According to PET-MAD-S 1.6 (machine-learned potential), TiRh4Cd2Al [P4/mmm] has a volume of the unit cell of 120.9 Å³, a number of formula units Z of 1 and a volume per atom of 15.11 Å³.
At the LDA level, BiRhBr6 [C2] shows a volume of the unit cell (Z = 2) of 456.8 Å³ and a volume per atom of 28.55 Å³.
At the r²SCAN level, Sr4NiCo2O9 [C2/m] shows a volume of the unit cell of 815.4 Å³ and a number of atoms in the cell of 64.
According to HSE12s, Hg2Ag3 [C2/m] has a volume of the unit cell of 194.6 Å³ and a number of formula units Z of 2.
According to MACE-MPA-0+D3(BJ) (machine-learned potential), Mg2AlGa3Te8 [C2] has a volume of the unit cell of 888.5 Å³ and a number of formula units Z of 2.
At the r²SCAN level, FeIr2Cu [R-3m] shows a volume of the unit cell (hexagonal axes, 12 atoms) of 159.0 Å³.
According to PET-OMat-S (machine-learned potential), Cs2VI3F [Immm] has a volume of the unit cell of 541.7 Å³ and a number of formula units Z of 2.
At the r²SCAN level, Nb3Co4Ge4 [Immm] shows a volume of the unit cell of 302.5 Å³ and a number of atoms in the cell of 22.
At the GGA-PBEsol level, V3InC2 [P63/mmc] shows a volume of the unit cell of 138.2 Å³ and a number of formula units Z of 2.
According to r²SCAN, WTiO4 [P-421m] has a volume of the unit cell of 130.7 Å³ and a number of atoms in the cell of 12.
At the SevenNet-0 (machine-learned potential) level, TaNbP2 [P3m1] (remark: doubtful: it relaxed to a cell whose proportions differ from the given one's by over 8%) shows a volume of the unit cell (4 atoms) of 73.76 Å³ and a volume per atom of 18.44 Å³.
At the SevenNet-0 (machine-learned potential) level, BaAg2SnS4 [I222] shows a volume of the unit cell (16 atoms) of 416.8 Å³ and a volume per atom of 26.05 Å³.
According to r²SCAN, GdZnAsO [P4/nmm] has a volume of the unit cell of 140.4 Å³ and a number of formula units Z of 2.
At the MACE-MPA-0 (machine-learned potential) level, HfTiS4 [Pmn21] shows a volume of the unit cell of 267.2 Å³ and a number of formula units Z of 2.
At the HSE level, Ca2MoO5 [P1] shows a volume of the unit cell of 461.4 Å³ and a number of formula units Z of 4.
At the r²SCAN level, Al3Te2Se [C2/m] shows a volume of the unit cell (Z = 2) of 280.9 Å³ and a volume per atom of 23.40 Å³.